Simulation summary

Ti2S3 (dititanium trisulfide) [R-3]
functional: DFT-HSE06
calculated bandgap energy: 0.0 eV

TeS2 [C2]
functional: HSE06 + spin-orbit coupling
intrinsic σ/τ at 900 K: 0.00018 ×10¹⁸ per Ω m s

Fe2Nb2O7 [C2/m]
functional: r²SCAN+U
d(log moment)/d(log volume): 0.05
B: 87.4 GPa

R-3m PdCoO2(01-12) on Fm-3m LaMg3(110)
functional: r²SCAN+rVV10
ideal work of separation (W_sep): 2.97 J m-2
shortest nearest-neighbour distance across the interface: 1.91 Å
work function of PdCoO2 minus that of LaMg3: 1.38 eV